First-principles data

r2SCAN+rVV10 gives NbV3Te8 [Cm] a bulk modulus B0 of 30 GPa.
DFT (r2SCAN) predicts that tetragonal MnO (manganese monoxide) [P42/mmc] (remark: not the ground state) has a lowest Γ-point phonon frequency excluding acoustic modes (imaginary reported as negative) of 206.2 cm⁻¹.
r2SCAN+U gives monoclinic PtNi2Ag3O6 [C2/m] a mean Ag Bader volume of 18.2 Å3, a mean Ni Bader volume of 8.4 Å3, a mean Pt Bader volume of 12.1 Å3 and a mean O Bader volume of 10.7 Å3.
DFT (r2SCAN) predicts that monoclinic RuMnLiO6 [C2] has an electron m* at 6° relative to [101] of 3.6 m_e, an electron effective mass along b of 4.9 m_e and an electron m* at 5° relative to [10−1] of 20 m_e.
r2SCAN+rVV10 with HSE06 band edges predicts that GeS on PtSSe (remark: this method failed a lab check: barrier for holes) has a VBO (PtSSe relative to GeS) of -0.442 eV.
r2SCAN+rVV10 gives monoclinic SnCdCu2Te3S [Cm] a net spin moment of 0.00 μB per atom.
DFT (r2SCAN) predicts that TbRuGa3 [Pm-3m] has a modulus of rigidity of 66.4 GPa, an elastic modulus (E) of 169 GPa, a Poisson's ratio σ of 0.27, a theoretical density of 8.96 g/cm³, a bulk modulus of 122 GPa and a universal elastic anisotropy index of 0.40.
DFT (r2SCAN) predicts that monoclinic ordered CuTlSi0.5Ge0.5Se4 [C2] has a ΔHf of -0.35 eV/atom.
r2SCAN+rVV10 predicts that orthorhombic K8Sb2Se [Immm] has a CBM effective mass of 0.22 m_e.
SCAN predicts that cubic VAu3Te4 [P-43m] has a calculated bandgap energy of 0.63 eV.
DFT (r2SCAN) gives tetragonal ZnBaP2 [I4/mmm] a real part of the dielectric constant at a wavelength of 633 nm of 3.8 and an imaginary part of the relative permittivity at 633 nm of 2.0.
r2SCAN + SOC predicts that monoclinic PaCa2Rb3Se6 [C2/m] has a VB spin splitting of 0.00 meV, a VB spin-splitting coefficient α of 0.00 eV Å, a conduction-band spin splitting of 0.00 meV and a conduction-band spin-splitting coefficient α of 0.00 eV Å.
r2SCAN+rVV10 gives the neutral gallium vacancy (VGa) in trigonal Ga2Mg2Se5 [P-3m1] (Ga-rich) a formation enthalpy of 3.55 eV.
HSE06 + SOC gives n-type conduction in tetragonal AlHg2CuSe4 [I-4] a thermoelectric power at 900 K and a carrier density of 1e+18 cm⁻³ of -337 μV K⁻¹ and a thermoelectric power at 900 K and a carrier density of 1e+19 cm⁻³ of -165 μV K⁻¹.
hybrid DFT (HSE06) predicts that trigonal In3FrCl8 [P-3m1] has a calculated smallest valence-to-conduction band separation at the same k-point of 3.69 eV, a calculated fundamental gap including spin–orbit effects of 3.43 eV and a calculated direct gap Eg,dir with spin-orbit coupling included of 3.68 eV.
r2SCAN shifted to the HSE06 gap predicts that Sr2ZnAsN [P21/m] has a refractive index in the long-wavelength limit of 2.74, a high-frequency relative permittivity of 7.49, a real part of the complex refractive index at 589 nm of 3.24, an optical birefringence (λ → ∞) of 0.388, an optical birefringence at 589 nm of 0.694 and a direct absorption onset at α = 1 μm⁻¹ of 1.80 eV.
r2SCAN+rVV10 gives monoclinic InS2 [C2/m] an area-normalized exfoliation energy of 17.0 meV/Å^2 and an exfoliation energy without dispersion correction of 2.83 meV/Å^2.
hybrid DFT (HSE06) predicts that monoclinic ordered LiSrSb0.75As0.25 [Pm] has a calculated bandgap energy of 1.33 eV.
r2SCAN + SOC predicts that tetragonal Pt2CoFe [P4/mmm] has an anisotropy field of 19 T, a κ (magnetic hardness) of 2.70, an upper limit of the energy product of 325 kJ/m³ and a spin-only saturation magnetization μ₀M_s of 1.28 T.
a dielectric-dependent hybrid + SOC gives the SrSnO3/YScO3 heterojunction grown on YScO3(001) a VBO (SrSnO3 relative to YScO3) of -0.912 eV, a calculated energy gap of SrSnO3 of 4.60 eV and a calculated energy gap of YScO3 of 6.72 eV.
DFT (r2SCAN) predicts that rhombohedral Au4Y3Ca [R-3m] has a density of states at the Fermi level with spin-orbit coupling of 0.46 per eV per atom.
r2SCAN+rVV10 predicts that triclinic C11H13ClN2O5S [P-1] has a CBM effective mass of 15.00 m_e.
DFT (r2SCAN) predicts that triclinic Ca3GeSi2O9 [P-1] has an energy above the convex hull of 10 meV atom⁻¹, a cohesion energy of 6.02 eV/atom and a theoretical density of 3.19 g/cm³.
DFT (r2SCAN) predicts that rhombohedral Al3YSc4N8 [R3m] has a lowest Γ-point phonon frequency excluding acoustic modes (imaginary reported as negative) of 76.14 cm⁻¹, a directionally averaged lattice thermal conductivity κL at 300 K of 7.721 W/m-K, a κL perpendicular to c at 300 K of 7.822 W/m-K, a κph ∥ c at 300 K of 7.520 W/m-K and an average κL at 300 K (isotopically pure) of 7.723 W/m-K.